HSE06 run on Sr2Pt3Sn [R-3m, #166] finished: volume of the conventional unit cell (hexagonal axes) = 385.6 Å³, number of atoms in the cell = 18